{"formula": "SnGaBi2Te6", "sg": "P-3m1", "xc": "r²SCAN+rVV10", "ρ [g/cc]": 6.76, "formation energy with respect to competing phases [meV per atom]": 40, "energy of cohesion [eV per atom]": 2.92, "Fermi-level density of states [per eV per atom]": 0.04}
{"formula": "CdMg2S3", "sg": "Fdd2", "xc": "DFT-r2SCAN", "electron effective mass along a [m0]": 0.27, "c-axis electron effective mass [m0]": 0.28, "electron mass parallel to the b-axis [m0]": 0.28}
{"formula": "MoW4Nb3", "sg": "I4/mmm", "case": "under an applied pressure of 10 GPa", "xc": "SOGGA", "atomic volume [Å³ per atom]": 15.6}
{"formula": "Nb4CN", "sg": "C2/m", "xc": "DFT-r2SCAN", "lightness (L*)": 77, "CIE 1976 a* coordinate": -1, "CIE b*": 0.00, "CIELAB chroma C*": 1}
{"formula": "CoGeS", "sg": "P21", "xc": "DFT-r2SCAN", "m* of holes at 17° from the normal to (100) [m0]": 0.66, "hole mass along the b-axis [m0]": 1.4, "mh* (17° from c) [m0]": 2.0}
{"formula": "half-Heusler SnInLi", "sg": "F-43m", "case": "free carriers (electrons)", "xc": "HSE06 + spin-orbit coupling", "peak τ-scaled power factor σS²/τ at 300 K [×10¹⁰ W/(m K² s)]": 14, "peak τ-scaled power factor σS²/τ at 600 K [×10¹⁰ W/(m K² s)]": 55, "peak τ-scaled power factor σS²/τ at 900 K [×10¹⁰ W/(m K² s)]": 120}
{"formula": "PdIrLa3", "sg": "P-1", "case": "193Ir nuclear gamma resonance (NGR) spectrum", "xc": "DFT-r2SCAN", "δIS (Ir, rel. to Ir metal) [mm/s]": 2.98}
{"formula": "PtPdMgBaO6", "sg": "P-31m", "xc": "DFT-HSE06", "calculated energy band gap [eV]": 3.06}
{"formula": "rhombohedral MgAl2Se4(0001) grown on δ-ZnCl2(110)", "xc": "r²SCAN+rVV10", "W_sep [J/m2]": 0.16, "minimum distance across the interface d_min [angstrom]": 3.41, "interface dipole [eV]": 0.01}
{"formula": "Ir2RuYB", "sg": "P4/mmm", "xc": "DFT-r2SCAN", "EFG Vzz (Y) [×10²¹ V/m²]": -0.95, "EFG asymmetry parameter η at the Y site": 0.00, "EFG asymmetry parameter η at the Ru site": 0.00}
{"formula": "CoFeMnSi", "sg": "F-43m", "xc": "DFT-r2SCAN", "calculated energy band gap [eV]": 0.00}
{"formula": "MgPbSi2O6", "sg": "C2/c", "xc": "DFT-r2SCAN", "energy above the convex hull [meV per atom]": 12, "energy of cohesion [eV per atom]": 5.80, "ρ [g/cc]": 5.39, "E_form (SOC) [eV per atom]": -2.674}
{"formula": "SiC0.613 glass (mass density 2.430 g cm⁻³)", "xc": "r²SCAN+rVV10", "remark": "a learned potential made the glass; this method failed its lab check; its conductivities tend to be low", "Allen–Feldman thermal conductivity κAF at T = 600 K [W/mK]": 1.01}
{"formula": "ZnPtIrLa2", "sg": "P4/nmm", "xc": "DFT-r2SCAN", "La 5d projected DOS at the Fermi level (states/eV per La atom)": 0.54, "La 4f projected DOS at the Fermi level (states/eV per La atom)": 0.051, "Ir 5d projected DOS at the Fermi level (states/eV per Ir atom)": 0.11, "Pt 5d projected DOS at the Fermi level (states/eV per Pt atom)": 0.15, "Zn 3d projected DOS at the Fermi level (states/eV per Zn atom)": 0.005}
{"formula": "ZnCdMg2S4", "sg": "I-42m", "case": "Cd-site vacancy, in the growth regime where the defect forms most readily", "xc": "r²SCAN with HSE06 band edges", "formation energy E_f of the defect with charge +4 for a Fermi level at the top of the valence band [eV]": 1.34, "formation energy E_f of the defect with charge +3 for a Fermi level at the top of the valence band [eV]": 1.25, "formation energy E_f of the defect with charge +2 for a Fermi level at the top of the valence band [eV]": 1.10, "formation energy E_f of the defect with charge 0 for a Fermi level at the top of the valence band [eV]": 3.03, "formation energy E_f of the defect with charge -1 for a Fermi level at the top of the valence band [eV]": 3.80, "formation energy E_f of the defect with charge -2 for a Fermi level at the top of the valence band [eV]": 5.71}
{"formula": "Sn2CuSr", "sg": "Cmcm", "xc": "PBEsol + spin-orbit coupling", "energy below which phonons contribute half of the electrical resistivity at 77 K [meV]": 5.8}